First-principles data

Ca2Pt2ZnIn3 (space group Cm, monoclinic) by r²SCAN → stiffness coefficient c44 57.3 GPa, stiffness coefficient c55 31.1 GPa, stiffness coefficient c66 28.1 GPa, stiffness coefficient c15 -3.8 GPa, stiffness coefficient c25 -0.1 GPa, stiffness coefficient c35 -5.8 GPa
La2PdSb2 (space group P63mc, hexagonal) by r2SCAN+rVV10 → stiffness coefficient c11 126 GPa, stiffness coefficient c12 71.2 GPa, stiffness coefficient c13 47.6 GPa, stiffness coefficient c33 90.2 GPa, stiffness coefficient c44 43.0 GPa